Within r2SCAN shifted to the HSE06 gap, Li<sub>4</sub>RhOsO<sub>6</sub> in No. 5 is found to have a theoretical energy difference ΔE (absorption onset minus band gap) of 0.26 eV, a photon energy at which the direct absorption coefficient reaches 10 μm⁻¹ of 2.93 eV, a direct contribution to the absorption coefficient at 589 nm of 0.00 per μm and an ideal PCE at 0.5 μm absorber thickness (direct transitions only) of 7.9 %.
Within DFT (r2SCAN), ScTi2InC in P4/mmm is found to have a partial DOS of Sc 3d states at E<sub>F</sub> per eV and Sc atom of 0.45, a partial DOS of Ti 3d states at E<sub>F</sub> per eV and Ti atom of 0.92, a partial DOS of In 5s states at E<sub>F</sub> per eV and In atom of 0.001, a partial DOS of In 5p states at E<sub>F</sub> per eV and In atom of 0.018 and a partial DOS of C 2p states at E<sub>F</sub> per eV and C atom of 0.046.
Ba<sub>2</sub>MgSeO<sub>6</sub> in No. 225 was studied in DFT (PBEsol), where its theoretical band gap equals 0.8 eV.
wurtzstannite Cu<sub>2</sub>HgGeS<sub>4</sub> was studied in DFT (r2SCAN), where its average electron effective mass equals 0.12 m₀.
BaLaON in Pmc21 was studied in DFT (r2SCAN), where its energy offset between the first and second valence bands equals 0.09 eV.
SrBPO5 in P3121 was studied in hybrid DFT (HSE06), where its theoretical maximum bandgap in the neighbourhood of the Fermi energy equals 7.419 eV and its theoretical occupied-unoccupied gap equals 7.419 eV.
Sr<sub>3</sub>Fe<sub>2</sub>O<sub>5</sub>Br<sub>2</sub> in No. 139 was studied in r2SCAN+U+rVV10 shifted to the HSE06 gap, where its n(E ⊥ c) at 589 nm equals 2.09 and its index of refraction along c at a wavelength of 589 nm equals 2.06.
Ca<sub>3</sub>YAu<sub>4</sub> in No. 229 was studied in DFT (r2SCAN), where its L* (CIELAB colour) equals 70, its redness (a*) equals 21, its CIELAB b* (+ yellow, − blue) equals 1 and its chroma C* equals 21.